{"compound": "Np2N3", "space_group": "Ia-3, cubic", "method": "r²SCAN", "field gradient Vzz (N) [×10²¹ V/m²]": 0.88, "field gradient's asymmetry (N)": 0.59, "quadrupole coupling size (N) [MHz]": 0.434, "highest NQR line (N) [MHz]": 0.389}
{"compound": "LaNiZnAl", "space_group": "R3m", "method": "r²SCAN", "field gradient Vzz (La) [×10²¹ V/m²]": -8.03, "field gradient's asymmetry (La)": 0.00, "quadrupole coupling size (La) [MHz]": 40.0, "highest NQR line (La) [MHz]": 8.57, "field gradient Vzz (Ni) [×10²¹ V/m²]": 7.88, "field gradient's asymmetry (Ni)": 0.00}